At the DFT-r2SCAN level, orthorhombic SnCrCuS4 in Imma shows a Sn 5p electron count per atom (filled states) of 2.0, a S 3p electron count per atom (filled states) of 4.7 and a centroid of the occupied S 3p PDOS (E_VBM = 0) of -3.40 eV.